Within r2SCAN+rVV10, a film of CaF2(111) [Fm-3m] on TiAl(001) [P4/mmm] (remark: an idealized interface; this method failed its lab check) is found to have an inverse interfacial capacitance density in the optical limit of -1.5 m²/F and a clamped-ion equivalent oxide thickness change ΔEOT of -0.5 angstrom.